First-principles data

crystal; symmetry; theory; result
Fe2SnPb3; Fmm2; DFT (r2SCAN); "volume of the unit cell 533.3 Å³; number of formula units Z 4"
LaAg3O4; No. 223; HSE12s; "volume of the unit cell 226.9 Å³; number of atoms in the cell 16; volume per atom 14.18 Å³"
AgLiMnAsTe4; No. 82; DFT (r2SCAN); "volume of the unit cell 501.1 Å³; number of atoms in the cell 16"
GaAlSe3; No. 31; DFT-PBEsol; volume of the unit cell (10 atoms) 259.4 Å³
Sr2OIBr; No. 46; DFT (r2SCAN); volume of the unit cell (Z = 4) 604.6 Å³
GeO2; No. 1; DFT (r2SCAN); "volume of the unit cell 234.9 Å³; number of formula units Z 4; volume per atom 19.57 Å³"
Pb4HgSe3Te2; No. 160; PET-OMat-S (machine-learned potential); "volume of the unit cell (hexagonal axes) 929.0 Å³; number of atoms in the cell 30"
CaLaAuIn; F-43m; hybrid DFT (HSE06); volume of the unit cell (16 atoms) 445.9 Å³
orthorhombic LaFeO3; Pnma; optB86b-vdW; "volume of the unit cell 228.4 Å³; number of formula units Z 4"
LaFeO4; No. 141; r2SCAN+U; "volume of the unit cell 360.7 Å³; number of formula units Z 4; volume per atom 15.03 Å³"
BaScCuTe3; No. 11; DFT (r2SCAN); "volume of the unit cell 370.4 Å³; number of formula units Z 2; volume per atom 30.87 Å³"
CsHf6Ta6Ge3C6Cl6; No. 189; DFT (r2SCAN); "volume of the unit cell 515.8 Å³; number of atoms in the cell 28"
SrMgPd2Zn; No. 119; DFT-PBEsol; volume of the unit cell (Z = 2) 202.9 Å³
CaY2S3; No. 164; DFT (r2SCAN); "volume of the unit cell (Z = 1) 130.0 Å³; volume per atom 21.67 Å³"
In2Ta4MoSe10; No. 164; rev-vdW-DF2; "volume of the unit cell (Z = 1) 373.3 Å³; volume per atom 21.96 Å³"
CsCdP; No. 194; DFT (r2SCAN); volume of the unit cell (Z = 2) 196.3 Å³
LaAg2Al; Fm-3m; hybrid DFT (HSE06); "volume of the unit cell 357.2 Å³; number of atoms in the cell 16"
Rb3AgAu3; No. 63; r2SCAN+rVV10; volume of the unit cell (Z = 4) 861.8 Å³
Zr2Ag; No. 139; DFT-PBEsol; "volume of the unit cell (6 atoms) 123.4 Å³; volume per atom 20.56 Å³"
AuB3P3; No. 6; DFT-PBE; "volume of the unit cell (7 atoms) 116.1 Å³; volume per atom 16.58 Å³"
SrHI3O9; No. 14; vdW-DF2; volume of the unit cell (56 atoms) 912.8 Å³
BaPd2Zn3; No. 63; DFT (r2SCAN); volume of the unit cell (Z = 4) 478.3 Å³
SnS2; No. 122; DFT (r2SCAN); "volume of the unit cell 347.3 Å³; number of atoms in the cell 12"
In3GaAl2N6; No. 156; hybrid DFT (HSE06); "volume of the unit cell (12 atoms) 156.4 Å³; volume per atom 13.03 Å³"